Computed values

Crystal	Space group	Functional	Result
Pd₂AuAg	Pmm2, No. 25	SevenNet-0 (machine-learned potential)	unit cell volume 66.98 Å³; number of formula units Z 1
Ba₃Sc₂GeV₂AsO₅	I4mm, No. 107	r2SCAN	unit cell volume 506.8 Å³; number of atoms in the cell 28
Gd₆InSn	Fm3̄m, No. 225	r2SCAN	volume of the unit cell (32 atoms) 930.2 Å³
corundum-type dititanium trioxide	-	SevenNet-0 (machine-learned potential)	unit cell volume (hexagonal axes, 30 atoms) 316.8 Å³
Sn2PbSi5	P-42m	LDA	unit cell volume (8 atoms) 196.0 Å³
YZr2Rh3	P4/mmm	PBEsol	volume of the conventional unit cell 108.2 Å³; number of formula units Z 1
chalcopyrite CuGaS2	I-42d	PBEsol	unit cell volume (Z = 4) 292.7 Å³
Zr₂SiSe	Cmcm, No. 63	r2SCAN	conventional cell volume (Z = 4) 304.5 Å³; volume per atom 19.03 Å³
SrZrO3	Imma	MACE-MPA-0+D3(BJ) (machine-learned potential)	unit cell volume 283.3 Å³; number of formula units Z 4
CsLiAgCl₃	Cmcm, No. 63	r²SCAN+rVV10	cell volume (24 atoms) 621.4 Å³
K₃Mn₂F₇	I4/mmm, No. 139	r²SCAN+U+rVV10	unit-cell volume (Z = 2) 371.5 Å³
Zr2InN	R-3m	HSE12s	unit cell volume (hexagonal axes) 207.3 Å³; number of formula units Z 3